Computed values

trigonal Al4N3P (P3m1, #156) by PET-OMat-S (machine-learned potential) => lowest optical phonon frequency at Γ (imaginary shown as negative) 120.9 cm⁻¹
CsZr3CoAs2S2 (R-3m) by DFT-r2SCAN => crystal density 5.90 g/cm³, energy above the convex hull of competing phases 43 meV atom⁻¹, cohesion energy 5.14 eV per atom
Sr3Al3TaSi2O14 (P321), at 600 K by DFT-r2SCAN => median mean free path of heat carriers 5.4 nm, median v_g (heat carriers) 2.7 km/s, median phonon lifetime (heat-carrying modes) 2.2 ps
amorphous Ta2O5–Al2O3–La2O3 (63 mol% Ta2O5, 24 mol% Al2O3, 13 mol% La2O3) by r2SCAN+rVV10 (remark: a learned potential made the glass; this method failed its lab check; its conductivities tend to be low) => k_AF (T = 600 K) 0.818 W/(m K)
tetragonal In3Pd12Sn (P4/mmm, #123) by DFT-r2SCAN => 4d-projected electron count per Pd site in the occupied bands 9.4, centre of gravity of the occupied Pd 4d states with respect to the Fermi energy -2.51 eV, 5s-projected electron count per In site in the occupied bands 1.1, centre of gravity of the occupied In 5s states with respect to the Fermi energy -5.94 eV, 5p-projected electron count per In site in the occupied bands 1.9, centre of gravity of the occupied In 5p states with respect to the Fermi energy -3.60 eV
perovskite-type copper(II) tantalate (Pmmm, #47) by DFT-r2SCAN => electron effective mass for density of states calculations 0.79 mₑ, effective density of states for electrons at T = 300 K 1.8e+19 per cm³, CB1–CB2 separation within the CBM spin channel 0.58 eV, energy separation to the opposite-spin conduction band minimum 0.16 eV, valence-band hole effective mass 4.1 mₑ, density-of-states mass m_d* for holes 2.8 mₑ
orthorhombic Ca3Ir6P5 (Pmmn, #59) by DFT-r2SCAN => ΔE_f -0.91 eV per atom
monoclinic B2C3Th3 (P2/m, #10) by DFT-r2SCAN => shear modulus G 81.2 GPa, Young's modulus E 200 GPa, Poisson's ratio 0.23, crystal density 9.66 g/cm³, bulk modulus B 122 GPa, universal anisotropy index A^U 0.63; vs experimental value: density = 9.94 g/cm³ (from unit cell)
La2TiO5 (Pnma) by GW (G0W0 from r2SCAN) => computed band gap E_g 5.66 eV
rhombohedral CsKO3Sn2 (R-3m, #166) by r2SCAN+rVV10 shifted to the HSE06 gap => RI (long-wavelength limit) 2.10, clamped-ion dielectric permittivity ε(∞) 4.42, refractive index n (λ = 589 nm) 2.31, birefringence Δn at long wavelengths 0.106, Δn at 589 nm 0.189, direct-transition absorption onset at α = 1 × 10⁴ cm⁻¹ 1.76 eV
orthorhombic AsMg2N3 (Cmc21, #36), antisite arsenic on the magnesium sublattice (As_Mg), host decomposition products as atomic reservoirs by r2SCAN with HSE06 band edges (remark: further charges may be stable) => E_form (E_F at midgap) 3.42 eV
monoclinic BK2LiO3 (C2, #5), (001) facet by DFT-r2SCAN (remark: may be polar) => surface energy 0.77 J/m2
orthorhombic Ba2CrInTe5 (Cmc21, #36) by r2SCAN+rVV10 shifted to the HSE06 gap => RI (long-wavelength limit) 3.05, clamped-ion dielectric permittivity ε(∞) 9.33, refractive index n (λ = 589 nm) 3.05, birefringence Δn at long wavelengths 0.278, Δn at 589 nm 0.156, direct-transition absorption onset at α = 1 × 10⁴ cm⁻¹ 1.07 eV
rhombohedral Ca3Ga2Pd7 (R-3m, #166) by DFT-r2SCAN => ρλ along the worst axis 30.2 ×10⁻¹⁶ Ω m²
Ba6BiAs2Br3 (C2/m) by r2SCAN+rVV10 => average Bader volume per Ba atom 30.8 Å³, average Bader volume per Bi atom 58.4 Å³, average Bader volume per As atom 48.5 Å³, average Bader volume per Br atom 44.8 Å³
orthorhombic GaPd2Pr (Pnma, #62) by DFT-r2SCAN => 4p-projected electron count per Ga site in the occupied bands 2.2, centre of gravity of the occupied Ga 4p states with respect to the Fermi energy -2.72 eV
MgCd2InPd6Si2 (R3m) by mBEEF => V/N 16.1 Å3/atom
monoclinic BiNO5Sr (Cm, #8) by DFT-r2SCAN (remark: without LO-TO splitting) => highest optical phonon frequency at Γ 1429 cm⁻¹
β-plumbous oxide, strontium substitutional on lead (Sr_Pb), in the growth regime where the defect forms most readily by r2SCAN+rVV10 with HSE06 band edges => defect formation energy at the valence band maximum (q = 0) 0.48 eV, defect formation energy at the valence band maximum (q = -1) 3.95 eV, defect formation energy at the valence band maximum (q = -2) 6.99 eV
monoclinic CaGe2MgO6 (C2/c, #15), fluorine substitutional on oxygen (F_O), 8f site at (0.14, 0.26, 0.66), most favorable growth conditions for the defect by r2SCAN with HSE06 band edges => defect formation energy at the valence band maximum (q = +1) -2.31 eV, defect formation energy at the valence band maximum (q = 0) 1.96 eV, defect formation energy at the valence band maximum (q = -1) 5.83 eV
tetragonal O2PoY2 (I4/mmm, #139) by DFT-r2SCAN => CBM effective mass 1.50 mₑ
C16H22O10Pb2 (P-1) by r2SCAN+rVV10 => electron effective mass for density of states calculations 4.0 mₑ, effective density of states for electrons at T = 300 K 2e+20 per cm³, energy distance from the lowest conduction band to the next 0.05 eV, density-of-states mass m_d* for holes 23 mₑ, 300 K effective density of valence-band states N_V 2.8e+21 per cm³, VB1–VB2 splitting 1.04 eV
Sn5SSe5Te4 (P3m1) by r2SCAN+D3(BJ) => V/N 28.3 Å3/atom
Nb3Mo2Fe (Cmmm) by DFT-r2SCAN => V/N 16.1 Å3/atom
film of CsCl(110) (Pm-3m) on MgTe2O5(110) (Pbcn) by r2SCAN+rVV10 with HSE06 band edges => VBO (film relative to the substrate) -1.75 eV, CBO (film relative to the substrate) 1.57 eV
tetragonal B2Co5NiSc2 (P4/mbm, #127) by DFT-r2SCAN => computed band gap E_g 0.00 eV
Rb2GaVF6 (R-3m) by r2SCAN+U => energy above the hull (EAH) 118 meV atom⁻¹, crystal density 3.94 g/cm³
BaTe2(112) (I4/mcm) grown on MgGeN2(100) (Pna21) by r2SCAN+rVV10 => work per unit area to separate the interface into two free surfaces 1.12 J/m2, shortest interatomic distance across the interface 2.62 Å, dipole-induced potential shift at the interface -0.64 eV
BaIn3Sr2, thin (101)-oriented layer, ~8 Å slab cut parallel to {310} of the cubic parent structure, with Tl occupying the outermost In sites by DFT-HSE06 => computed band gap E_g 0.00 eV
rhombohedral Ag2F6Pt (R-3, #148), electrons in the conduction band by HSE06 with spin–orbit coupling => peak relaxation-time-normalized power factor at 300 K 17 ×10¹⁰ W/(m K² s), peak relaxation-time-normalized power factor at 600 K 17 ×10¹⁰ W/(m K² s), peak relaxation-time-normalized power factor at 900 K 15 ×10¹⁰ W/(m K² s)
triclinic FeP4Si4 (P1, #1), sulfur substitutional on phosphorus (S_P), 1a position (0.16, 0.01, 0.31), optimal growth conditions for forming this defect by r2SCAN with HSE06 band edges => E_form (E_F at midgap) 0.69 eV
δ-Al3Ni2 (P-3m1), +1.5% shear strain between [0001] and [11-20] by DFT-PBEsol => DOS near E_F (about ±0.2 eV) 0.260 states/eV per atom, strain energy per atom 0.862 meV atom⁻¹, shear stress 1.395 GPa